Simulation summary

[r2SCAN+rVV10 with HSE06 band edges] Sb4Se3S3 (Pmc21), F on Se's site, site 2a at 0 0.05 0.69, in the growth that favours it most: formation energy with Fermi level in mid gap = 0.40 eV
[r2SCAN with HSE06 band edges] BaSr2O3 (P-3m1), Sr on Ba's site, in the growth that favours it most (remark: Its formation energy is below zero at every Fermi level, so either the crystal takes up this defect in bulk, or a competing phase that would limit it isn't listed): formation energy with Fermi level in mid gap = -0.21 eV
[r2SCAN with HSE06 band edges] AlZnAsS (R3m, no. 160), Zn-site vacancy, in the growth that favours it most (remark: further charges may be stable): formation energy with Fermi level in mid gap = 1.36 eV
[r2SCAN+rVV10 with HSE06 band edges] CdCsAsSe₃ (P2₁/c, no. 14), H interstitial defect, in the growth that favours it most (remark: further charges may be stable): formation energy with Fermi level in mid gap = 1.58 eV
[r2SCAN with HSE06 band edges] W₂Zn₂SrBa₃O₁₂ (R3m, no. 160), Zn-site vacancy, site 3a at 0 0 0.63, in the growth that favours it most: formation energy with Fermi level in mid gap = 0.95 eV
[r2SCAN+rVV10 with HSE06 band edges] chalcopyrite silver gallium diselenide, Ga-site vacancy, in the growth that favours it most (remark: further charges may be stable): formation energy with Fermi level in mid gap = 1.68 eV
[r2SCAN+rVV10 with HSE06 band edges] silver tetrachloroaurate (AgAuCl₄) (C2/c, no. 15), Au-site vacancy, in equilibrium with the phases into which the crystal would decompose (remark: further charges may be stable): formation energy with Fermi level in mid gap = 2.50 eV
[r2SCAN with HSE06 band edges] chalcopyrite zinc silicon arsenide, antisite Si on the Zn sublattice, in the growth that favours it most: formation energy with Fermi level in mid gap = 1.68 eV
[r2SCAN+rVV10 with HSE06 band edges] WSeS (P-3m1), Se on S's site, in the growth that favours it most: formation energy with Fermi level in mid gap = -0.04 eV
[r2SCAN+rVV10 with HSE06 band edges] RbCs₂Ge₂Br₇ (C2/m, no. 12), Cs-site vacancy, in equilibrium with the phases into which the crystal would decompose: formation energy with Fermi level in mid gap = -0.08 eV
[r2SCAN with HSE06 band edges] oldhamite (calcium sulphide), P-for-S substitution, in the growth that favours it most: formation energy with Fermi level in mid gap = 1.01 eV
[r2SCAN+rVV10 with HSE06 band edges] Hg₂MgS₃ (Imm2, no. 44), S self-interstitial, in the growth that favours it most: formation energy with Fermi level in mid gap = 1.11 eV
[r2SCAN+rVV10 with HSE06 band edges] TaCu₂AgSe₄ (P-42m, no. 111), antisite Cu on the Ag sublattice, in the growth that favours it most: formation energy with Fermi level in mid gap = 0.12 eV
[r2SCAN+rVV10 with HSE06 band edges] GeNb₂Te₄ (P2₁/c, no. 14), Br-for-Te substitution, site 4e at 0.37 0.74 0.12, in the growth that favours it most: formation energy with Fermi level in mid gap = 1.05 eV
[r2SCAN with HSE06 band edges] Na2Ca3B5O8(SO4)2(OH)2Cl (C2/c), Be on B's site, site 4e at 0 0.81 0.25, in the growth that favours it most (remark: further charges may be stable): formation energy with Fermi level in mid gap = 0.04 eV
[r2SCAN with HSE06 band edges] potassium gallium hydride (KGaH₄) (Pnma, no. 62), H self-interstitial, in equilibrium with the phases into which the crystal would decompose: formation energy with Fermi level in mid gap = 0.75 eV